Computed values

With phonons alone in PBEsol, with the spins held in order, at 300 K, we obtain for Co2Ni [Cmcm] a ρ_ph(300 K) of 2.45 μΩ cm and a phonon-limited electron mean free path at 300 K of 64.3 nm.